{"formula": "BeAlB", "sg": "F4̄3m", "xc": "r²SCAN", "unit cell volume (Z = 4) [Å³]": 121.3, "volume per atom [Å³]": 10.11}
{"formula": "Y₂ScB₆", "sg": "Pbam", "xc": "r²SCAN", "unit cell volume (36 atoms) [Å³]": 418.3}
{"formula": "CsVS₃", "sg": "C222₁", "xc": "r²SCAN", "unit cell volume (20 atoms) [Å³]": 528.8, "volume per atom [Å³]": 26.44}
{"formula": "Mg₄La₄N₄SO₃", "sg": "Cm", "xc": "MACE-MPA-0 (machine-learned potential)", "unit cell volume [Å³]": 570.0, "number of formula units Z": 2}